We ran DFT (r2SCAN) on (Br₃)(AsF₆) [P1̄] and found that its r2SCAN Eg w/o SOC is 2.01 eV.